Simulation summary

Compound, Symmetry, Theory, Result
As3BiLa2, Imm2, r2SCAN+rVV10, As 4s orbital occupancy per atom 1.6; As 4s-band center vs. VBM (occupied states) -9.70 eV; As 4p orbital occupancy per atom 3.9; As 4p-band center vs. VBM (occupied states) -1.73 eV
PbCdInCl5, C2/c, r2SCAN+rVV10, Pb 6s orbital occupancy per atom 2.0; Pb 6s-band center vs. VBM (occupied states) -6.27 eV; Pb 6p orbital occupancy per atom 1.2; Cd 4d orbital occupancy per atom 10; Cd 4d-band center vs. VBM (occupied states) -7.65 eV; In 5s orbital occupancy per atom 2.0
Hf4Sc3Zr2, P-1, r2SCAN meta-GGA, Sc 3d orbital occupancy per atom 1.8; occupied Sc 3d band centre relative to EF -1.10 eV; Hf 5d orbital occupancy per atom 3.1; occupied Hf 5d band centre relative to EF -1.34 eV; Zr 4d orbital occupancy per atom 3.2; occupied Zr 4d band centre relative to EF -1.38 eV
Ag3Ni2RhO6, C2/m, r2SCAN+U, Ag 4d orbital occupancy per atom 9.7; occupied Ag 4d band centre relative to EF -3.75 eV; Ni 3d orbital occupancy per atom 8.2; occupied Ni 3d band centre relative to EF -3.18 eV; Rh 4d orbital occupancy per atom 6.9; occupied Rh 4d band centre relative to EF -3.25 eV
HfN4TaZr2, P2/m, r2SCAN meta-GGA, Hf 5d orbital occupancy per atom 2.3; occupied Hf 5d band centre relative to EF -5.02 eV; Zr 4d orbital occupancy per atom 2.5; occupied Zr 4d band centre relative to EF -4.30 eV; Ta 5d orbital occupancy per atom 3.3; occupied Ta 5d band centre relative to EF -4.50 eV
C5K2N8O9, P-1, r2SCAN meta-GGA, N 2p orbital occupancy per atom 2.6; N 2p-band center vs. VBM (occupied states) -5.08 eV
O6PuRb2U, Fm-3m, r2SCAN+U, Pu 6d orbital occupancy per atom 1.4; Pu 6d-band center vs. VBM (occupied states) -3.28 eV; Pu 5f orbital occupancy per atom 4.8; Pu 5f-band center vs. VBM (occupied states) -1.42 eV; O 2p orbital occupancy per atom 4.7; O 2p-band center vs. VBM (occupied states) -2.46 eV
MnNiO6Tb2, P2_1/c, r2SCAN+U, Tb 5d orbital occupancy per atom 1.2; Tb 5d-band center vs. VBM (occupied states) -3.27 eV; Ni 3d orbital occupancy per atom 8.2; Ni 3d-band center vs. VBM (occupied states) -2.80 eV; Mn 3d orbital occupancy per atom 4.8; Mn 3d-band center vs. VBM (occupied states) -4.01 eV
NaBiWO4(SeO4), I-4, r2SCAN meta-GGA, Bi 6s orbital occupancy per atom 1.8; Bi 6s-band center vs. VBM (occupied states) -7.59 eV; Bi 6p orbital occupancy per atom 1.1; Bi 6p-band center vs. VBM (occupied states) -4.07 eV; W 5d orbital occupancy per atom 3.1; W 5d-band center vs. VBM (occupied states) -3.65 eV
ordered Sn0.5Ge0.5O2, Cmmm, r2SCAN meta-GGA, Sn 5s orbital occupancy per atom 0.6; Sn 5s-band center vs. VBM (occupied states) -7.04 eV; Sn 5p orbital occupancy per atom 0.9; Sn 5p-band center vs. VBM (occupied states) -4.42 eV; Ge 4s orbital occupancy per atom 0.6; Ge 4s-band center vs. VBM (occupied states) -8.13 eV
As4HfNi2Pd2Ti2, Pm, r2SCAN meta-GGA, Hf 5d orbital occupancy per atom 3.2; occupied Hf 5d band centre relative to EF -3.37 eV; Ti 3d orbital occupancy per atom 2.9; occupied Ti 3d band centre relative to EF -2.29 eV; Ni 3d orbital occupancy per atom 8.9; occupied Ni 3d band centre relative to EF -2.42 eV
Fe2Pd3Pt4, C2/m, r2SCAN meta-GGA, Fe 3d orbital occupancy per atom 6.4; occupied Fe 3d band centre relative to EF -3.89 eV; Pd 4d orbital occupancy per atom 9.3; occupied Pd 4d band centre relative to EF -3.02 eV; Pt 5d orbital occupancy per atom 9.0; occupied Pt 5d band centre relative to EF -3.37 eV
CCrGaNb, P-6m2, r2SCAN meta-GGA, Ga 4p orbital occupancy per atom 2.1; occupied Ga 4p band centre relative to EF -3.20 eV; C 2p orbital occupancy per atom 3.2; occupied C 2p band centre relative to EF -4.61 eV
Mn11O21Ta4, P-3c1, r2SCAN+U, Mn 3d orbital occupancy per atom 5.2; Mn 3d-band center vs. VBM (occupied states) -2.63 eV; Ta 5d orbital occupancy per atom 2.4; Ta 5d-band center vs. VBM (occupied states) -5.28 eV; O 2p orbital occupancy per atom 5.1; O 2p-band center vs. VBM (occupied states) -3.96 eV
Mo4Nb2VW2, C2/m, r2SCAN meta-GGA, Nb 4d orbital occupancy per atom 4.3; occupied Nb 4d band centre relative to EF -2.12 eV; V 3d orbital occupancy per atom 3.8; occupied V 3d band centre relative to EF -1.45 eV; W 5d orbital occupancy per atom 4.8; occupied W 5d band centre relative to EF -2.63 eV
As3BiLa2Rh4, P-4m2, r2SCAN meta-GGA, La 5d orbital occupancy per atom 2.1; occupied La 5d band centre relative to EF -2.63 eV; La 4f orbital occupancy per atom 0.2; occupied La 4f band centre relative to EF -1.91 eV; Rh 4d orbital occupancy per atom 8.4; occupied Rh 4d band centre relative to EF -2.66 eV
AtO6PtRb, P312, r2SCAN meta-GGA, O 2p orbital occupancy per atom 4.8; O 2p-band center vs. VBM (occupied states) -2.82 eV
Bi2CaO4, Fdd2, r2SCAN meta-GGA, Bi 6s orbital occupancy per atom 1.7; Bi 6s-band center vs. VBM (occupied states) -9.18 eV; Bi 6p orbital occupancy per atom 1.4; Bi 6p-band center vs. VBM (occupied states) -4.46 eV; O 2p orbital occupancy per atom 5.1; O 2p-band center vs. VBM (occupied states) -3.27 eV
CsF6Hg, C2/m, r2SCAN meta-GGA, Cs 5p orbital occupancy per atom 6.0; Cs 5p-band center vs. VBM (occupied states) -4.45 eV; Hg 5d orbital occupancy per atom 8.9; Hg 5d-band center vs. VBM (occupied states) -7.13 eV; F 2p orbital occupancy per atom 5.5; F 2p-band center vs. VBM (occupied states) -2.15 eV
Se4SrY2, Pnma, r2SCAN+rVV10, Y 4d orbital occupancy per atom 1.8; Se 4p orbital occupancy per atom 4.9; Se 4p-band center vs. VBM (occupied states) -1.95 eV
Ag3Ga2Sr2, Cmcm, r2SCAN meta-GGA, Ag 4d orbital occupancy per atom 9.8; occupied Ag 4d band centre relative to EF -5.20 eV; Ga 4s orbital occupancy per atom 1.4; occupied Ga 4s band centre relative to EF -6.11 eV; Ga 4p orbital occupancy per atom 2.6; occupied Ga 4p band centre relative to EF -2.45 eV
Sr3Fe2O5, Immm, r2SCAN+U, Fe 3d orbital occupancy per atom 6.1; Fe 3d-band center vs. VBM (occupied states) -3.96 eV; O 2p orbital occupancy per atom 5.3; O 2p-band center vs. VBM (occupied states) -2.70 eV
AgCo4NiS8, F-43m, r2SCAN meta-GGA, S 3p orbital occupancy per atom 4.5; occupied S 3p band centre relative to EF -4.08 eV
NO5Sr2Ta2, P4/mmm, r2SCAN meta-GGA, Ta 5d orbital occupancy per atom 2.7; occupied Ta 5d band centre relative to EF -6.21 eV; O 2p orbital occupancy per atom 5.1; occupied O 2p band centre relative to EF -6.28 eV; N 2p orbital occupancy per atom 4.3; occupied N 2p band centre relative to EF -4.37 eV
Cr2Mn3NiO24P6, P1, r2SCAN+U, P 3p orbital occupancy per atom 1.0; P 3p-band center vs. VBM (occupied states) -6.24 eV; O 2p orbital occupancy per atom 5.0; O 2p-band center vs. VBM (occupied states) -4.10 eV
GaHfInSc, P4mm, r2SCAN meta-GGA, Sc 3d orbital occupancy per atom 1.9; occupied Sc 3d band centre relative to EF -1.52 eV; Hf 5d orbital occupancy per atom 3.1; occupied Hf 5d band centre relative to EF -1.97 eV; In 5s orbital occupancy per atom 1.1; occupied In 5s band centre relative to EF -6.15 eV
AlN2SnZr4, P-6m2, r2SCAN meta-GGA, Sn 5p orbital occupancy per atom 2.7; occupied Sn 5p band centre relative to EF -3.52 eV; N 2p orbital occupancy per atom 4.0; occupied N 2p band centre relative to EF -5.39 eV
C14H12F2N4O4, Cc, r2SCAN+rVV10, C 2p orbital occupancy per atom 2.5; C 2p-band center vs. VBM (occupied states) -5.14 eV; H 1s orbital occupancy per atom 0.6; H 1s-band center vs. VBM (occupied states) -5.46 eV; O 2p orbital occupancy per atom 4.3; O 2p-band center vs. VBM (occupied states) -3.60 eV
B2EuRh3, P6/mmm, r2SCAN meta-GGA, B 2p orbital occupancy per atom 2.3; occupied B 2p band centre relative to EF -4.50 eV
Sr4AgF10, R-3m, r2SCAN meta-GGA, Ag 4d orbital occupancy per atom 9.3; Ag 4d-band center vs. VBM (occupied states) -2.45 eV; F 2p orbital occupancy per atom 5.8; F 2p-band center vs. VBM (occupied states) -3.16 eV
CaNi7O12, Im-3, r2SCAN+U, Ni 3d orbital occupancy per atom 8.0; occupied Ni 3d band centre relative to EF -3.86 eV; O 2p orbital occupancy per atom 5.0; occupied O 2p band centre relative to EF -3.39 eV
InPd5Pt6, Immm, r2SCAN meta-GGA, Pd 4d orbital occupancy per atom 9.2; occupied Pd 4d band centre relative to EF -2.73 eV; Pt 5d orbital occupancy per atom 9.0; occupied Pt 5d band centre relative to EF -3.03 eV; In 5s orbital occupancy per atom 1.1; occupied In 5s band centre relative to EF -6.95 eV